Computed values

Cd2Mg2TeSe3 (Fmm2, No. 42); HSE06; volume of the conventional unit cell (32 atoms) 935.6 Å³